| Formula | Symmetry | System | Theory | Remark | Result |
|---|---|---|---|---|---|
| Ba2Pt4AgGa3 | P-4m2 | - | r2SCAN meta-GGA | - | plasma frequency 4.19 eV; rms Fermi velocity 5.76 ×10⁵ m/s; resistivity times mean free path 17.2 ×10⁻¹⁶ Ω m²; lowest plasma frequency 2.80 eV; highest plasma frequency 4.74 eV; resistivity times mean free path along best axis 13.6 ×10⁻¹⁶ Ω m² |
| rhombohedral Ba4Pt11In(01-12) surface | R3m, #160 | - | r2SCAN meta-GGA | - | surface energy 1.0 J/m2 |
| monoclinic Ca2LaPt2 | P2_1/m, #11 | - | r2SCAN meta-GGA | - | plasma frequency 2.45 eV; rms Fermi velocity 3.88 ×10⁵ m/s; resistivity times mean free path 34.2 ×10⁻¹⁶ Ω m²; lowest plasma frequency 2.09 eV; highest plasma frequency 2.67 eV; resistivity times mean free path along best axis 28.6 ×10⁻¹⁶ Ω m² |
| tetragonal Cu4Au3Ge | P4/mmm, #123 | - | r2SCAN meta-GGA | elastically unstable | density 13.2 g/cm³ |
| orthorhombic cerium tritelluride | Cmcm, #63 | - | r²SCAN+rVV10 | - | nearest neighbours (Te–Te) 3.11 Å; nearest neighbours (Ce–Te) 3.24 Å |
| triclinic CoIrSe6 | P-1, #2 | - | r2SCAN meta-GGA | - | volume 20 Å³/atom |
| orthorhombic Ni4GaGe | Pmc2_1, #26 | - | r2SCAN meta-GGA | - | states at the Fermi level 0.36 per eV per atom |
| film of bcc Na(111) on α2-Ti3Al(0001), lattice match 2 | - | - | r²SCAN+rVV10 | - | work of separation 1.27 J/m²; shortest distance across 3.03 Å; contact potential -1.73 eV |
| cubic Rb2PtUO6 | Fm-3m, #225 | - | r2SCAN meta-GGA | - | volume 14 Å³/atom |
| orthorhombic TiNiRuIr | Pmmm, #47 | - | r2SCAN meta-GGA | - | bulk modulus 266 GPa |
| rhombohedral In2Al5As4Bi3 | R3m, #160 | - | r2SCAN meta-GGA | - | lowest optical phonon at the zone centre (negative if imaginary) 18.16 cm⁻¹ |
| BiO2 | C2/c | at 300 K | r2SCAN meta-GGA | - | frequency below which heat is carried (50%) 47 cm-1; frequency below which heat is carried (90%) 163 cm-1 |
| diamond (carbon) | - | substitutional lithium dopant (Li_C), at the chemical potential limit most favorable to the defect | r²SCAN with HSE06 band edges | - | formation energy with Fermi level at valence band top (charge 0) 8.44 eV; formation energy with Fermi level at valence band top (charge -1) 10.88 eV; formation energy with Fermi level at valence band top (charge -2) 14.33 eV; formation energy with Fermi level at valence band top (charge -3) 18.80 eV |
| FeTaSe3 | P21/m | - | r²SCAN+rVV10 | - | states at the Fermi level 0.097 per eV per atom |
| monoclinic CsH2As | C2, #5 | - | r²SCAN+D4 | - | formation energy -0.3 eV/atom |
| monoclinic BaSrMgSi2O7 | P2_1, #4 | - | r2SCAN meta-GGA | signs depend on the cell's orientation | Pockels coefficient (r12) -0.10 pm/V; Pockels coefficient (r61) 0.02 pm/V |
| tetragonal MgZr3Cu4 | I4/mmm, #139 | - | r2SCAN meta-GGA | - | states at the Fermi level 0.74 per eV per atom |
| tetragonal CaPdBi2 | P4/nmm, #129 | - | r²SCAN+rVV10 | - | formation energy -0.6 eV/atom |
| monoclinic Y2Cu7Al3 | P2/m, #10 | - | r2SCAN meta-GGA | - | wavelength (dip in reflectance) 470 nm; reflectance (dip in reflectance) 37 % |
| ErOF | Cmme | - | PET-OMat-S (machine-learned potential) | - | volume 12 Å³/atom |
| CaBi4O9 | P2/c | - | r²SCAN with spin–orbit coupling | The undoped crystal's own electrons and holes change the coefficient by 10 μV/K or more up to 10¹⁸ per cm³ at 900 K, and the second set's often at heavier doping and lower temperature too. Those values hang on the gap, and on giving electrons and holes the same relaxation time. r2SCAN usually makes a gap too narrow. HSE06 gives these bands a gap of 2.13 eV | undoped conductivity over relaxation time (900 K) 0.0015 ×10¹⁸ per Ω m s |
| tetragonal YIrGa6 | P4/mmm, #123 | - | r2SCAN meta-GGA | - | states at the Fermi level per eV per atom of its element (Y 4d) 0.39; states at the Fermi level per eV per atom of its element (Ir 5d) 0.30; states at the Fermi level per eV per atom of its element (Ga 4s) 0.040; states at the Fermi level per eV per atom of its element (Ga 4p) 0.23 |
| BaMg2(PO4)2 | R-3 | - | r2SCAN meta-GGA | - | magnetic moment 0.0 μB/atom |
| tetragonal Y3Rh4Zn | P4/mmm, #123 | - | r2SCAN meta-GGA | - | colour CIELAB (L*) 74; colour CIELAB (a*) 4; colour CIELAB (b*) 11; colour CIELAB (C*) 12 |
| ZnGePSb | Cm | - | MACE-MPA-0 (machine-learned potential) | - | volume 25 Å³/atom |
| amorphous Sr0.6Ti0.4O1.4–4H-SiC interface | - | - | r²SCAN with hybrid band edges | a learned potential made the glass | hole barrier 2.573 eV |
| monoclinic FrNaSO4 | P2_1/m, #11 | - | r2SCAN meta-GGA | - | energy above hull 15 meV/atom; density 4.51 g/cm³; formation energy with spin-orbit coupling -1.964 eV/atom |
| Cu2C4N2H4SI2 | P-1 | - | r²SCAN+rVV10 | - | formation energy -0.1 eV/atom |
| trigonal Ca2Au2PSb | P3m1, #156 | - | r2SCAN meta-GGA | - | lattice constant a 4.475 Å; lattice constant c 8.050 Å; density 7.455 g/cm³; mean distance to the nearest neighbour 2.790 Å; shortest distance from P to its first shell of neighbours 2.586 Å; longest distance from P to its first shell of neighbours 2.586 Å |
| epsilon-Bi2O3 | Pccn | - | r2SCAN meta-GGA | - | elastic constant (C11) 24.4 GPa; elastic constant (C12) 15.6 GPa; elastic constant (C13) 13.1 GPa; elastic constant (C22) 132 GPa; elastic constant (C23) 5.9 GPa; elastic constant (C33) 74.2 GPa |
| L12 FePd3 | - | platinum replacing iron (Pt_Fe), on 1 of 8 sublattice sites | OFR2 | - | density of states within about 0.4 eV of the Fermi level 0.945 states/eV per atom; spin polarisation near the Fermi level -40.78 %; net spin moment of the cell 30.73 μB; largest spin moment on one atom 3.354 μB |
| rhombohedral Zn5Se4Te | R3m, #160 | - | PET-OMAD-S (machine-learned potential) | - | bulk modulus 58 GPa |